r2SCAN+rVV10 predicts that Cs5Re2N6 [C2/c] has a Cs 5p orbital occupancy per atom of 5.9, a band center ε_5p − E_VBM of occupied Cs states of -8.85 eV, a Re 5d orbital occupancy per atom of 4.5, a band center ε_5d − E_VBM of occupied Re states of -4.09 eV, a N 2p orbital occupancy per atom of 4.2 and a band center ε_2p − E_VBM of occupied N states of -2.43 eV. r²SCAN gives the (11-20) face of RhPd2Be3 [P-3m1] an E_surf of 2.20 J/m^2. r²SCAN predicts that Ba4PtPd [C2/m] has a formation energy from the elements of -0.59 eV/atom. r²SCAN gives Nb12RhPt3 [Pmmm] a modulus of elasticity in shear of 88.9 GPa, an E-modulus of 234 GPa, a Poisson's ratio (μ) of 0.32, a theoretical density of 10.9 g/cc, a bulk modulus B of 215 GPa and a universal elastic anisotropy (A_U) of 0.55. r²SCAN predicts that NiMnTi2N4 [P4/mmm] has a theoretical density of 5.95 g/cc, an energy relative to competing phases of 73 meV atom⁻¹, a cohesion energy of 5.62 eV/atom and a density of states at the Fermi energy of 0.25 per eV per atom. r²SCAN gives CaIrO3-type magnesium metasilicate a mean atoms-in-molecules (AIM) charge on Mg of 1.77 e, a mean atoms-in-molecules (AIM) charge on Si of 3.32 e and a mean atoms-in-molecules (AIM) charge on O of -1.70 e. HSE06 predicts that KBeCrO3 [P2_1/m] has a calculated band-gap energy of 4.87 eV. r²SCAN predicts that the (001) surface of TiW2Re [Immm] has an E_surf of 3.25 J/m^2. HSEsol+SOC gives a (10-11) thin film of LaZn2As2 (about 10 Å thick, orientation given in the ordered crystal's axes, with gallium in place of the outermost zinc) a workfunction of 3.60 eV. optB88-vdW predicts that W3MoSe4Te4 [Pm] has a bulk modulus of 39 GPa. r2SCAN+rVV10 predicts that a film of silver(111) on MoSi-terminated pentamolybdenum trisilicide (110) (W5Si3 structure) has an ideal work of separation (W_sep) of 2.67 J/m^2, a work of adhesion (capped at twice the metal surface energy) of 2.48 J/m^2, a contact angle of 0 ° and an interlayer distance at the interface of 2.12 angstrom. r2SCANh predicts that ordered Mg0.8Hg0.2S [Cmc2_1] has an electronic dielectric constant of 4.24, a minimum optical phonon frequency at q = 0 of 39 1/cm and a maximum phonon frequency ω_max at Γ (with NAC) of 421 1/cm. r²SCAN gives BaMnH9 [P63/mmc] a highest phonon frequency ω_max of 2093 1/cm, a highest longitudinal-optic mode frequency at the Brillouin zone centre of 2091 1/cm, a first moment of the normalized phonon density of states of 942 1/cm, a Debye characteristic temperature from the first moment of the phonon spectrum of 1808 K, a widest phononic band gap of 806 1/cm and a zero-point energy correction of 175.3 meV atom⁻¹. r2SCAN+rVV10 predicts that AlSiPS [P3m1] has an electron mass m* in the basal (ab) plane of 0.63 m₀ and an electron mass parallel to the c-axis of 0.47 m₀. r²SCAN gives LaCr3 [I4/mmm] a largest local moment of 3.09 μB, a net magnetization of 0.00 T and a magnitude of the spin polarization at the Fermi level of 0.00 %. r²SCAN gives ordered Mg0.5Cd0.5Te [C2/m] a mean atomic volume of 27.3 Å³ per atom. HSE06 gives F vacancy in rutile MgF2 [P42/mnm] an ε(+/0) − E_v of 7.06 eV, an E_c − ε(+/0) of 2.41 eV, an ε(0/−) − E_v of 8.21 eV and an E_c − ε(0/−) of 1.26 eV. r2SCAN+U predicts that the (1 1 3) face of Ag3Cu8AuO6 [P-1] has an E_vac − E_VBM of 5.54 eV. PBEsol gives AuZrPO5 [C2/c] a lowest zone-center optical phonon frequency (negative if imaginary) of -159.0 1/cm, an average ε_∞ of 4.393 and a mean long-wavelength refractive index of 2.096. the RPA on the spins' coupling (on r2SCAN+U's orbitals) gives nchwaningite (Mn2SiO3(OH)2·H2O) a RPA energy difference ΔE = E(AFM) − E(FM) of -17 meV per magnetic atom. r2SCAN+U shifted to the HSE06 gap gives MgMn4O4F6 [P1] a RI (long-wavelength limit) of 1.82, an electronic dielectric constant of 3.31, a 589 nm refractive index of 1.87, an optical anisotropy Δn in the long-wavelength limit of 0.323, a birefringence Δn at 589 nm of 0.376 and a reciprocal dispersive power of 22. r2SCAN with HSE06 band edges gives magnesium replacing calcium in Ca2(Se2O5)(SeO3) [P-1] (2i site, fractional coordinates 0.21, 0.34, 0.04, growth regime where this defect forms most readily) (remark: further charges may be stable) a formation energy in the 0 charge state with the Fermi level at the valence band maximum of 0.49 eV. r2SCAN+rVV10 predicts that C16H13N3 [P-1] has an energy above hull (E_hull) of 202 meV atom⁻¹, a cohesion energy of 5.23 eV/atom and a theoretical density of 1.42 g/cc. r²SCAN predicts that tungsten digermanide [I4/mmm] (temperature: 600 K) has a cubic anharmonic force as a percentage of the harmonic force at classical thermal displacements of 18, a % of heat-carrying phonon scattering from 4ph processes of 18 and a wave-like tunneling share of κ_L in percent of 2.